DFT results

PBEsol gives ordered Mg0.75Hg0.25F2 (space group P2/m) a cell volume V (12 atoms) of 146.7 Å³. r2SCAN gives Ag2SiS3 (space group P2_1/c) a unit cell volume (24 atoms) of 515.3 Å³. LDA predicts that VWS2Se2 (space group P3m1) (remark: doubtful) has a unit-cell volume (Z = 1) of 106.5 Å³ and a volume per atom of 17.74 Å³. r2SCAN predicts that IrNiLa (space group C2/m) has a unit-cell volume (Z = 4) of 226.1 Å³. r2SCAN gives Ga4In3SbAs6 (space group Cm) a volume of the conventional unit cell (Z = 2) of 725.9 Å³. r2SCAN+rVV10 predicts that W8Hf3Na3N16 (space group P-3m1) has a cell volume V of 335.7 Å³, a number of formula units Z of 1 and a volume per atom of 11.19 Å³. TM gives Cu3Cs3As2 (space group R-3m) a cell volume (hexagonal axes) of 686.3 Å³ and a number of atoms in the cell of 24. r2SCAN predicts that Pt4NiCo3 (space group P4mm) has a volume of the unit cell (8 atoms) of 105.4 Å³ and a volume per atom of 13.17 Å³. PBEsol gives Dy2Ru2GaSi3 (space group P21/m) a conventional cell volume (16 atoms) of 279.5 Å³. PET-OMAD-S (machine-learned potential) gives Zn2HgCd2S5 (space group Cm) a cell volume (20 atoms) of 448.8 Å³ and a volume per atom of 22.44 Å³. r2SCAN+SOC gives Co2Ru2YLaB4 (space group C222) a unit cell volume of 278.2 Å³ and a number of formula units Z of 2. r2SCAN gives AlNbWO7 (space group R3) a unit cell volume (hexagonal axes, Z = 3) of 581.4 Å³. r2SCAN+rVV10 gives SnInLiO4 (space group P4_122) a cell volume V (Z = 4) of 337.7 Å³. PBE predicts that NaCl-type SnSe has a cell volume of 222.8 Å³ and a number of formula units Z of 4. MS-B86bl gives GaNiPdTi (space group F-43m) a unit cell volume of 220.8 Å³, a number of atoms in the cell of 16 and a volume per atom of 13.80 Å³. r2SCAN gives Nb6Sr3Si4O26 (space group Cm) a volume of the conventional unit cell of 1074 Å³, a number of formula units Z of 2 and a volume per atom of 13.77 Å³.